First-principles data

According to DFT-PBEsol, Sc₂RuNi in Fm3̄m has a unit-cell volume (16 atoms) of 248.8 Å³.
At the DFT-r2SCAN level, Nb₁₂AlGe₂Sb in Fm3̄ shows a conventional cell volume of 1121 Å³, a number of formula units Z of 4 and a volume per atom of 17.51 Å³.